Computed values

We ran r2SCAN+rVV10 on Sr(H2PO2)2 (C2/c) (T = 300 K) and found that its median heat-carrier speed is 2.6 km s⁻¹ and its median heat-carrier lifetime is 7.2 ps.

We ran r2SCAN+rVV10 on CrPSe3S (C2/m) (T = 600 K) and found that its median speed of heat-carrying phonons along the highest-κ direction is 2.1 km s⁻¹ and its median phonon lifetime (heat-carrying modes, κ_max direction) is 12 ps.

When CaYCuTeS2 (Cmcm) (T = 300 K) is calculated with DFT-r2SCAN, the median speed of heat-carrying phonons along the highest-κ direction is 1.7 km s⁻¹ and the median phonon lifetime (heat-carrying modes, κ_max direction) is 8.4 ps.

When SbSiTe3 (R-3) (at 600 K) is calculated with r2SCAN+rVV10, the median group speed of heat-carrying modes in the direction of poorest heat conduction is 0.94 km s⁻¹ and the median lifetime of heat-carrying phonons along the direction of lowest thermal conductivity is 23 ps.

When LaOI (P4/nmm) (T = 600 K) is calculated with r2SCAN+rVV10, the median group speed of heat-carrying modes in the direction of poorest heat conduction is 0.68 km s⁻¹ and the median lifetime of heat-carrying phonons along the direction of lowest thermal conductivity is 6.0 ps.

When Ni2WSe4 (I-42m) (at 600 K) is calculated with r2SCAN+rVV10, the median group speed of heat-carrying modes in the direction of poorest heat conduction is 1.0 km s⁻¹ and the median lifetime of heat-carrying phonons along the direction of lowest thermal conductivity is 16 ps.

When Tb2OSeF2 (P63/m) (at 300 K) is calculated with DFT-r2SCAN, the median speed of heat-carrying phonons along the highest-κ direction is 1.6 km s⁻¹ and the median phonon lifetime (heat-carrying modes, κ_max direction) is 7.6 ps.

We ran r2SCAN+rVV10 on BSeF (P3m1) (at 300 K) and found that its median heat-carrier speed is 4.1 km s⁻¹.

When Mg3PdO2(BO3)2 (C2/m) (at 300 K) is calculated with DFT-r2SCAN, the median speed of heat-carrying phonons along the highest-κ direction is 3.3 km s⁻¹ and the median phonon lifetime (heat-carrying modes, κ_max direction) is 9.5 ps.

We ran DFT-r2SCAN on RbAuO2 (Cmcm) (T = 300 K) and found that its median group speed of heat-carrying modes in the direction of poorest heat conduction is 0.90 km s⁻¹ and its median lifetime of heat-carrying phonons along the direction of lowest thermal conductivity is 17 ps.

We ran DFT-r2SCAN on RbBe2PH2 (Cmcm) (T = 600 K) and found that its median speed of heat-carrying phonons along the highest-κ direction is 4.0 km s⁻¹ and its median phonon lifetime (heat-carrying modes, κ_max direction) is 0.97 ps.

We ran r2SCAN+rVV10 on CoPt3O8 (R-3m) (T = 600 K) and found that its median speed of heat-carrying phonons along the highest-κ direction is 3.0 km s⁻¹ and its median phonon lifetime (heat-carrying modes, κ_max direction) is 18 ps.

When MgPSe2S (C2/m) (T = 300 K) is calculated with r2SCAN+rVV10, the median speed of heat-carrying phonons along the highest-κ direction is 2.6 km s⁻¹ and the median phonon lifetime (heat-carrying modes, κ_max direction) is 19 ps.

We ran DFT-r2SCAN on AlB2-type MgB2 (P6/mmm) (at 300 K) and found that its median speed of heat-carrying phonons along the highest-κ direction is 5.6 km s⁻¹ and its median phonon lifetime (heat-carrying modes, κ_max direction) is 4.1 ps.

When BaAl4O7 (Pmn21) (T = 300 K) is calculated with DFT-r2SCAN, the median group speed of heat-carrying modes in the direction of poorest heat conduction is 1.3 km s⁻¹ and the median lifetime of heat-carrying phonons along the direction of lowest thermal conductivity is 1.7 ps.

We ran r2SCAN+rVV10 on PdSe2 (P21/c) (at 600 K) and found that its median group speed of heat-carrying modes in the direction of poorest heat conduction is 1.1 km s⁻¹ and its median lifetime of heat-carrying phonons along the direction of lowest thermal conductivity is 21 ps.